Task: estimate the r²SCAN result for orthorhombic niobium dioxyfluoride (Imma, orthorhombic).
Answer: magnetic moment per formula unit 0.00 μB